Calculated properties

With r²SCAN+rVV10, we obtain for S₅Sc₂Ta [P-1, no. 2] a crystal density of 4.27 g/cm^3, an E_hull (compound itself excluded from the hull) of 90 meV/atom, a cohesion energy of 5.77 eV/atom and a N(E_F) of 0.25 per eV per atom. Calculations on PdSn₆Y₂ [Cmmm, no. 65] with r2SCAN yield an intraband plasma frequency of 4.44 eV, a √⟨v_F²⟩ of 7.81 ×10⁵ m/s, a bulk resistivity × electron mean free path of 20.5 ×10⁻¹⁶ Ω m², a ħω_p,min of 2.92 eV, a maximum Drude plasma frequency of 5.38 eV and a resistivity–mean free path product along the best axis of 14.4 ×10⁻¹⁶ Ω m². Calculations on a Ba vacancy (V_Ba) in BBa₂FN₂ [Pnma, no. 62] (Wyckoff position 4c at (0.18, 0.25, 0.51)) with HSE06 yield a (−1/+1) defect level above the top of the valence band of 0.52 eV, a (−1/+1) defect level below the bottom of the conduction band of 3.17 eV, a (−2/−1) defect level above the top of the valence band of 0.67 eV and a (−2/−1) defect level below the bottom of the conduction band of 3.02 eV. With PBEsol, we obtain for ordered In₀.₂₅Al₀.₇₅As₀.₅Sb₀.₅ [R3m, no. 160] (at 1.5 GPa) a minimum optical phonon frequency ω_min at the Γ point (imaginary modes negative) of 37.48 cm^-1. Calculations on electrons in antimony tritelluride [P-3m1, no. 164] with HSE06+SOC yield a highest power factor normalised by the relaxation time at 300 K with a Seebeck coefficient of magnitude no less than 100 microvolts per K of 4.6 ×10¹⁰ W/(m K² s). With r2SCAN, we obtain for Na2H2Se [C2/c] an average volume per atom of 16 Å³/atom. With r2SCAN, we obtain for NiSn₃Sr [I4mm, no. 107] a temperature coefficient of resistance (TCR) at 300 K of 0.35 % per K, a 77 K resistivity of 4.1 uOhm cm, a 300 K resistivity of a 8 nm line along the most conductive of the three axes of 40 uOhm cm, an electronic mean free path λ at T = 300 K weighted by contribution to the current of 10 nm, a τ_Drude (300 K) of 13 fs and an electron thermal conductivity k_e at 300 K (WF law) of 35 W/m-K. Calculations on NSn₃V [C2/m, no. 12] with PET-OMAD-S (machine-learned potential) (remark: without LO-TO splitting) yield a highest-frequency Γ mode without LO–TO splitting of 734 cm^-1.